Calculated properties

With r2SCAN+U, we obtain for NiTiSiO₅ (P2₁/c, monoclinic) a volume of the unit cell (Z = 4) of 369.0 Å³ and a volume per atom of 11.53 Å³.
Calculations on CuInSn (Ima2) with PET-OMat-S (machine-learned potential) yield a volume of the unit cell of 249.4 Å³, a number of formula units Z of 4 and a volume per atom of 20.78 Å³.
Calculations on wurtzite CdTe with DFT-LDA yield a volume of the unit cell of 134.3 Å³, a number of formula units Z of 2 and a volume per atom of 33.57 Å³.
Calculations on Nb₂VW (Fm3̄m, cubic) with r2SCAN+SOC yield a volume of the unit cell of 261.4 Å³ and a number of formula units Z of 4.
Calculations on MnPt₄ (I4/m, tetragonal) with mBEEF (remark: not the ground state) yield a volume of the unit cell of 145.7 Å³, a number of atoms in the cell of 10 and a volume per atom of 14.57 Å³.
With r2SCAN+rVV10, we obtain for BaPb₄S₅ (I4/m, tetragonal) a volume of the unit cell (20 atoms) of 550.6 Å³.
With DFT (PBEsol), we obtain for ordered K₀.₅Li₀.₅TaO₃ (R3, rhombohedral) a volume of the unit cell (hexagonal axes) of 369.6 Å³, a number of atoms in the cell of 30 and a volume per atom of 12.32 Å³.
Calculations on Ni(SH)Br (Pmn21) with r2SCAN+rVV10 yield a volume of the unit cell of 126.2 Å³ and a number of atoms in the cell of 8.
With MACE-MPA-0 (machine-learned potential), we obtain for AgInSe2 (R-3m) a volume of the unit cell (hexagonal axes) of 276.7 Å³, a number of atoms in the cell of 12 and a volume per atom of 23.05 Å³.
With r2SCAN meta-GGA, we obtain for B2 RhAl a volume of the unit cell (Z = 1) of 26.40 Å³.
Calculations on BAl₄PSb₄ (R3m, rhombohedral) with r2SCAN+SOC yield a volume of the unit cell (hexagonal axes) of 760.1 Å³ and a number of formula units Z of 3.
Calculations on Co₅Cu (P3̄m1, trigonal) with MEAM (force field) yield a volume of the unit cell (6 atoms) of 67.36 Å³.
Calculations on K₄ZnAs₂ (R3̄m, rhombohedral) with r2SCANh yield a volume of the unit cell (hexagonal axes) of 765.0 Å³ and a number of formula units Z of 3.
Calculations on Au₂PdSn (P6̄m2, hexagonal) with AM05 yield a volume of the unit cell of 80.93 Å³ and a number of atoms in the cell of 4.
With DFT (PBEsol), we obtain for Sr₂Si₃Al₅ (P4̄m2, tetragonal) a volume of the unit cell (Z = 1) of 207.0 Å³.
With r2SCAN meta-GGA, we obtain for Ba2ReO3N (Cmcm) a volume of the unit cell (Z = 4) of 430.4 Å³.